## C16H13BrO2 [P21]
r²SCAN+rVV10 results
hole effective mass along b: 9.0 m_0
m*h (∥ [10−1]): 15 m_0
effective hole mass 17° away from the [101] direction: 45 m_0

## K3Cd2OsO6 [C2/m]
r²SCAN results
effective mass of holes in the a direction: 0.95 m_0

## NaBa4CuO4(CO3)2 [I-42m]
r²SCAN results
mh (∥ ab): 1.5 m_0

## C2H12Cl2N8O10Sr [P-1]
r²SCAN+rVV10 results
effective hole mass 22° away from the [1−11] direction: 46 m_0

## Ag3In3SnS8 [R-3m]
r²SCAN results
mh (∥ ab): 0.81 m_0
hole mass parallel to the c-axis: 0.48 m_0

## NH4CN7 [P21]
r²SCAN+rVV10 results
effective mass of holes in the a direction: 4.2 m_0
out-of-plane hole effective mass (⊥ ab): 32 m_0

## BaIn2P2 [R-3m]
r²SCAN+rVV10 results
mh (∥ ab): 0.45 m_0
hole mass parallel to the c-axis: 0.069 m_0

## Ca3Fe2O5Cl2 [I4/mmm]
r²SCAN+U+rVV10 results
mh (∥ ab): 0.72 m_0

## YTiO3Br [C2/m]
r²SCAN results
hole mass 11° off the ab-plane normal: 1.8 m_0
hole effective mass along b: 1.8 m_0
hole mass 11° off the a-axis: 3.7 m_0

## VI3 [C2/c]
r²SCAN+U+rVV10 results
hole effective mass along b: 1.1 m_0
mh* normal to the bc plane: 1.2 m_0
hole mass parallel to the c-axis: 1.4 m_0

## Li4TlBiO6 [C2]
r²SCAN results
hole mass 17° off the ab-plane normal: 1.9 m_0
hole effective mass along b: 2.5 m_0
hole mass 17° off the a-axis: 4.9 m_0

## NaHgBr3 [P-1]
r²SCAN+rVV10 results
valence-band hole effective mass at an angle of 22° to the reciprocal axis a*: 1.6 m_0
effective mass of holes at 16° to the b-axis: 2.9 m_0
effective hole mass 19° away from the [10−1] direction: 7.5 m_0

## Cs5OBrCl2 [Immm]
r²SCAN+rVV10 results
effective mass of holes in the a direction: 0.32 m_0

## C14H14ClN3O2 [P21]
r²SCAN+rVV10 results
hole effective mass along b: 8.7 m_0

## Li3Co9O16 [P1]
r²SCAN+U results
effective hole mass 6° away from the [1−10] direction: 3.3 m_0
effective hole mass 6° away from the [110] direction: 3.5 m_0

## CsBF4 [Pnma]
r²SCAN results
hole effective mass along b: 22 m_0
hole mass parallel to the c-axis: 34 m_0
effective mass of holes in the a direction: 42 m_0

## C20H15NS [P21]
r²SCAN+rVV10 results
effective hole mass 12° away from the [101] direction: 4.0 m_0
hole effective mass along b: 12 m_0
hole mass 24° off the a-axis: 28 m_0

## NaTcCl5 [C2/c]
r²SCAN+rVV10 results
m*h (∥ [10−1]): 1.6 m_0
hole effective mass along b: 1.7 m_0
effective hole mass 10° away from the [101] direction: 5.7 m_0

## Ca2VWO6 [C2/m]
r²SCAN+U results
valence-band hole effective mass at an angle of 10° to c: 3.0 m_0
hole effective mass along b: 3.9 m_0
valence-band hole effective mass at an angle of 10° to the reciprocal axis a*: 4.9 m_0

## BaBiTe2F [P4/nmm]
r²SCAN+rVV10 results
mh (∥ ab): 1.2 m_0
hole mass parallel to the c-axis: 14 m_0

## AgCuCrF6 [C2/c]
r²SCAN+U results
effective hole mass 14° away from the [10−1] direction: 5.6 m_0
effective hole mass 21° away from the [101] direction: 9.2 m_0

## FePtInO6 [P42nm]
r²SCAN+U results
mh (∥ ab): 3.7 m_0
hole mass parallel to the c-axis: 4.1 m_0

## ZrVO4 [C2/m]
r²SCAN+U results
hole effective mass along b: 2.4 m_0

## AgBSe2 [P-1]
r²SCAN+rVV10 results
hole mass 9° off the a-axis: 0.67 m_0
effective hole mass at 15 degrees from the direction perpendicular to the a–c plane: 2.0 m_0
hole mass 25° off the ab-plane normal: 4.5 m_0

## BaTeSe3 [P21/m]
r²SCAN+rVV10 results
hole effective mass along b: 0.32 m_0
valence-band hole effective mass at an angle of 2° to the reciprocal axis a*: 0.82 m_0
valence-band hole effective mass at an angle of 2° to c: 7.1 m_0

## RbSbSeS [P-1]
r²SCAN+rVV10 results
effective hole mass 15° away from the [11−1] direction: 1.6 m_0
effective hole mass 11° away from the [1−10] direction: 3.7 m_0
effective hole mass 10° away from the [111] direction: 5.3 m_0

## RaAc2MnS5 [I4/mcm]
r²SCAN+rVV10 results
mh (∥ ab): 3.6 m_0
hole mass parallel to the c-axis: 1.6 m_0

## BaAmO3 [C2/c]
r²SCAN results
hole mass parallel to the c-axis: 1.9 m_0
hole effective mass along b: 4.1 m_0

## K2AgVCl6 [C2/m]
r²SCAN+U+rVV10 results
hole mass 11° off the a-axis: 10 m_0
hole effective mass along b: 11 m_0
hole mass 11° off the ab-plane normal: 34 m_0

## SrBiCuS3 [Cmcm]
r²SCAN results
effective mass of holes in the a direction: 2.4 m_0
hole mass parallel to the c-axis: 2.9 m_0
hole effective mass along b: 3.7 m_0

## orthorhombic perovskite LuCoO3
r²SCAN+U results
effective mass of holes in the a direction: 3.9 m_0
hole mass parallel to the c-axis: 8.3 m_0
hole effective mass along b: 9.9 m_0

## CaTiTa(PO4)3 [R3c]
r²SCAN+U results
mh (∥ ab): 18 m_0
hole mass parallel to the c-axis: 12 m_0